First-principles data

compound  symmetry  system  functional  remark  result
La₃Cu₄In₂  C2/m  -  r²SCAN  -  Im ε_inter at ħω = 3 eV 8.8; Im ε_inter at ħω = 5 eV 7.2
CsCl-type ScCo  -  -  r²SCAN  -  density ρ 5.58 g/cc; crystal binding energy relative to isolated atoms 4.67 eV atom⁻¹; DOS at the Fermi level 0.285 per eV per atom
MnPt₈  I4/mmm  nickel atom occupying a platinum lattice site (next to 1 Mn and 11 Pt), 1 of 24 replaced  GGA-PBEsol  doubtful  net spin magnetic moment per cell 13.49 μ_B
UAl₃ (111)  Pm-3m  d_slab = 4.9 Å  GGA-PBEsol  not the ground state  vacuum work function 3.70 eV
Pd2Ni3GeSi3  Amm2  (010) surface, 10.7 Å film  GGA-PBEsol  -  vacuum work function 4.74 eV
Cu₃ZrSe₄  P-43m  -  r²SCAN  -  number of 3d electrons per copper atom in filled states 9.7; occupied Cu 3d band centre relative to EF -2.01 eV; number of 4d electrons per zirconium atom in filled states 3.1; number of 4p electrons per selenium atom in filled states 4.6; occupied Se 4p band centre relative to EF -2.57 eV
Y₃Pd₂AuIn₃  P-62m  -  r²SCAN  -  ħω_p 3.62 eV; rms Fermi velocity ⟨v_F²⟩^(1/2) 4.57 ×10⁵ m/s; interconnect figure of merit ρλ 19.4 ×10⁻¹⁶ Ω m²; minimum plasma frequency 2.79 eV; ωp,max 4.89 eV; ρλ along the most favorable axis 11.6 ×10⁻¹⁶ Ω m²
perovskite CaHfS₃  -  sulfur self-interstitial  r²SCAN with HSE06 band edges  further charges may be stable  E_ZPL (electron capture, initial charge +2) 1.89 eV; reorganization energy for electron capture by the q = +2 defect 1.73 eV
Ni₂Rh₃Pt₄  C2/m  -  r²SCAN  -  number of 3d electrons per nickel atom in filled states 8.7; occupied Ni 3d band centre relative to EF -2.09 eV; number of 4d electrons per rhodium atom in filled states 8.2; occupied Rh 4d band centre relative to EF -2.86 eV; number of 5d electrons per platinum atom in filled states 8.9; occupied Pt 5d band centre relative to EF -3.76 eV
Sc₆Sb₃As₂Te  C2/m  -  r²SCAN  -  number of 5p electrons per tellurium atom in filled states 4.6; occupied Te 5p band centre relative to EF -4.24 eV
Rb4PaNp3O12  C2/m  -  r²SCAN shifted to the HSE06 gap  -  n (E ∥ b, λ = 589 nm) 2.02; refractive index (589 nm, 3° from c) 2.05; n(589 nm) nearly ⊥ bc 2.10
Ni₃Sn  I4/mmm  -2% equibiaxial strain in (110)  PET-MAD-S 1.6 (machine-learned potential)  -  lowest ω_opt(Γ) (< 0 if imaginary) 160.7 cm⁻¹
Rb2NpCl4F2  C2/m  -  r²SCAN+U  -  site-projected magnetic moment of Np 2.52 μ_B
Li₂MgSnSe₃S  Pc  -  r²SCAN  -  hole conductivity effective mass (directional harmonic mean) 0.673 mₑ; mixing enthalpy with respect to Pc Li₂MgSnS₄ and Pc Li₂MgSnSe₄ -0.903 meV per atom
ScCuSe₂  P-3m1  -  GGA-PBEsol  -  G_Hill 35.48 GPa; isotropic Young's modulus in the Voigt–Reuss–Hill (VRH) scheme 93.79 GPa; C11 138.0 GPa; C12 57.55 GPa; C13 59.57 GPa; C33 163.0 GPa
TaNbWMo  I4/mmm  -0.5% equibiaxial strain in (001)  MACE-MPA-0 (machine-learned potential)  -  lowest ω_opt(Γ) (< 0 if imaginary) 121.9 cm⁻¹
ordered Hf₁.₅Ti₀.₅Ru  P4/mmm  -  r²SCAN  -  formation energy from the elements -0.55 eV atom⁻¹
NaAgCu₂Se₂  P-3m1  -  r²SCAN  -  density of electronic states at εF 0.007 per eV per atom
R-3m RbNdS2(10-14) on Pm-3m SrTiO3(100)  -  -  r²SCAN+rVV10 with HSE06 band edges  4f levels left out  hole barrier from RbNdS₂ into SrTiO₃ 1.54 eV; electron barrier from SrTiO₃ into RbNdS₂ 1.28 eV
Nb2MnFe3  P63/mmc  -  r²SCAN  -  formation energy from the elements -0.03 eV atom⁻¹
Cs₂ReCl₆  Fm-3m  -  r²SCAN+rVV10  -  per-axis rms displacement of Cs atoms from equilibrium at 0 K 0.049 Å; per-axis rms displacement of Re atoms from equilibrium at 0 K 0.037 Å; per-axis rms displacement of Cl atoms from equilibrium at 0 K 0.061 Å
ordered ScGa₁.₅Al₀.₅  P6₃/mmc  -  r²SCAN  -  mean Bader basin volume V_Bader of Sc 12.7 Å³; mean Bader basin volume V_Bader of Ga 21.4 Å³; mean Bader basin volume V_Bader of Al 14.4 Å³
steedeite (NaMn₂H₂Si₃BO₁₁)  -  (01-1) slab, O-terminated, with H (out of HO), O, H, O (out of HO) and SiO beneath, from the bulk band edges  HSE06  -  conduction band minimum below the vacuum level 2.85 eV
Li4CoMnO6  C2  -  r²SCAN+U  -  effective mass of electrons 18.00 mₑ
InGaO₃(0001) [P6₃/mmc] covered by Co(0001) [P6₃/mmc]  -  -  r²SCAN+rVV10  -  closest atomic contact across the interface 1.89 Å; dipole potential step across the interface -0.809 eV
LaRhSe₃  Pnma  temperature: 300, grain: 10  Boltzmann equation in PET-MAD, on a structure that the potential relaxed and DFT didn't  -  relative coherence contribution to the lattice thermal conductivity at room temperature (BTE, machine-learned potential) 3.24 %; fraction of the scattering of heat-carrying phonons arising from four-phonon (4ph) processes at room temperature in a Boltzmann transport calculation with a machine learning interatomic potential (MLIP) 6.6 %; MFP below which phonons contribute 50% of κ_lat at room temperature (ML potential, BTE) 25.8 nm; κL along a at room temperature (MLIP, BTE) 3.01 W/(m·K); b-axis lattice thermal conductivity at room temperature (machine-learned interatomic potential, phonon BTE) 7.66 W/(m·K); lattice thermal conductivity κL in the c direction at room temperature from the phonon BTE with a machine learning interatomic potential 2.17 W/(m·K)
VNi₂P₃  Pmc2₁  -  r²SCAN  -  average imaginary part of the interband relative permittivity (800–2500 nm) 34
FrAsTeO₆  P312  -  HSE06  -  calculated E_gap 4.61 eV
HfCuAl  Imm2  -  r²SCAN  -  ⟨q_Bader⟩(Hf) 1.34 e; ⟨q_Bader⟩(Cu) -1.83 e; ⟨q_Bader⟩(Al) 0.48 e
Y₂NO  R-3m  in the Sc₂NO lattice  r²SCAN  -  resistivity–mean free path product in the basal plane 10.81 10⁻¹⁶ Ω m²; product of resistivity and electron mean free path along the c direction 10.64 10⁻¹⁶ Ω m²
AgAlSnS4  I-4  -  HSE06  -  calculated Eg^dir 2.86 eV; calculated electronic band gap Eg with SOC included 2.74 eV; calculated direct band gap with SOC 2.85 eV
CdBr₃  C2  -  r²SCAN  doubtful: it relaxed to a cell whose proportions differ from the given one's by over 8%  volume per atom 35.1 Å^3/atom